Formula & Symmetry & System & experiment & Functional & Remark & Result \\
\hline
CaIrO3-type MgGeO$_3$ (0 2 1) & - & outermost layer a half layer of Ge, subsurface O & - & r²SCAN & - & calculated surface electronic gap 3.03 eV \\
As2 Mg1 O7 V1 & P2$_1$/c & - & - & r2SCAN+U & - & n(O 2p) per atom summed over filled states 5.0; occupied O 2p band center relative to the valence band maximum -3.81 eV \\
Bi1 K3 O9 Ta2 & P-3m1 & (0001) biaxial strain, ε = +0.75% & - & HSE & - & lowest Γ-point phonon frequency excluding acoustic modes (imaginary reported as negative) 129.6 cm^-1 \\
V$_2$Ga$_5$ on an AlN(000-1) substrate & - & - & - & r2SCAN with HSE06 band edges & this method failed its lab check & Schottky barrier height for electrons 2.27 eV; Schottky barrier height for holes 3.33 eV \\
I7 Nb3 Te1 & P3m1 & isolated sheet, 3-layer stack & - & r2SCAN+D3(BJ) & - & energy of cleavage 0.35 J/m^2 \\
TiPtAl2 & P4/mmm & - & - & PET-OMat-S (machine-learned potential) & - & compression modulus 131 GPa \\
Cu1 Ir2 Ru1 & Fm-3m & - & - & GGA-PBEsol & doubtful: two programs disagree under PBEsol & magnetic moment 0.40 μ_B/atom \\
Nb1 Rb1 S4 Sr1 & P2$_1$/m & - & - & r2SCAN+rVV10 & - & magnitude of the Sr quadrupole coupling constant 29.2 MHz; position of the highest-frequency peak in the strontium NQR spectrum 4.76 MHz; electric field gradient V$_{zz}$ at Nb -4.06 ×10²¹ V/m²; EFG asymmetry parameter η at the Nb site 0.58; magnitude of the Nb quadrupole coupling constant 31.4 MHz; position of the highest-frequency peak in the niobium NQR spectrum 5.09 MHz \\
Y2Cu3Si & Fmmm & - & - & r²SCAN & - & density of states at the Fermi energy 0.65 per eV per atom \\
Mn1 Te4 Ti1 & P-3m1 & at 1 GPa & - & MS-B86bl & - & magnetic moment 0.51 μ_B/atom \\
Bi2 Ca1 Li2 Sr1 & P-3m1 & - & - & GW (G0W0@PBEsol) & - & calculated minimum direct band gap 1.195 eV \\
Ga1 Li5 O4 & P2/m & - & - & SevenNet-l3i5 (machine-learned potential) & without LO-TO splitting & highest Γ-point phonon frequency 633 cm^-1 \\
Ho1 Pd1 Sn1 & Pnma & - & - & r²SCAN & - & unscreened Drude plasma energy 3.89 eV; lowest bare plasma energy over all polarisations 3.58 eV; lowest volume plasmon energy E$_p$ 13.87 eV; α$_s$ (opaque sample) 50 %; T$_{vis}$ of a 10 nm film 36 %; width of the energy range where the principal components of Re ε differ in sign 0.00 eV \\
Mn4RhS8 & R3m & - & - & r²SCAN & - & compression modulus 61 GPa \\
ScS(100)/AgCu$_2$PS$_4$(010) & - & - & - & r2SCAN+rVV10 with HSE06 band edges & this method failed a lab check: a barrier's change between two metals on one substrate & Schottky barrier height for electrons 0.961 eV; Schottky barrier height for holes 1.53 eV \\
B20 RhSi (1 1 0) & - & outermost layer Si, subsurface RhSi & - & r²SCAN & - & E$_{vac}$ − E$_F$ 5.07 eV \\
Im-3m Cr(110) on P63/mmc BaAgSb(11-20) & - & - & - & r2SCAN+rVV10 & - & minimum interfacial distance 2.67 Å; interface dipole potential 1.42 eV \\
ErFeC2 & Amm2 & - & - & r²SCAN & - & distance between nearest carbon atoms 1.42 Å; minimum Fe–C interatomic distance 1.92 Å; minimum Er–C interatomic distance 2.57 Å \\
Ba1 I8 K6 & Fm-3m & - & - & r2SCAN+rVV10 & - & CBM effective mass 0.36 m_e \\
Sc0.5Y0.5S & Fm-3m & random alloy & - & r²SCAN & - & average nearest-neighbor distance d(Sc–S) 2.65 Å; average nearest-neighbor distance d(Y–S) 2.73 Å \\
Co3 Ge1 & Fm-3m & - & - & r²SCAN & - & calculated density 9.19 g/cm3; E$_{coh}$ 4.51 eV per atom; total density of states (TDOS) at E$_F$ 0.73 per eV per atom \\
Au4 V1 & I4/m & - & saturation moment per atom 0.2 μB (approximate, one of several experimental values) & r²SCAN & - & magnetic moment 0.00 μ_B/atom \\
Ba1 Mo2 O8 V1 & P-3m1 & - & - & r2SCAN+U shifted to the HSE06 gap & - & long-wavelength index of refraction 2.23; ε$_∞$ 4.99; 589 nm refractive index 3.57; birefringence Δn at long wavelengths 0.154; Δn at 589 nm 1.304; direct absorption onset at α = 1 μm⁻¹ 1.88 eV \\
Hg1 P1 S2 Se1 & C2/m & - & - & LMBJ & - & calculated band gap E$_g$ 1.38 eV \\